First-principles data

r2SCAN with the gap of HSE06, with independent particles predicts that cubic RbBaInMoO6 (F-43m) (gap: HSE06, wavelength: 248, period: 100, width: 30, height: 150) has a n (film, λ = 248 nm) of 2.83 and an extinction coefficient κ of the film at a wavelength of 248 nm of 1.28.
r2SCAN, with independent particles gives tetragonal Mn12Ge5 (I4/m) (gap: HSE06, wavelength: 248, period: 100, width: 30, height: 150) a n (film, λ = 248 nm) of 2.15 and an extinction coefficient κ of the film at a wavelength of 248 nm of 2.16.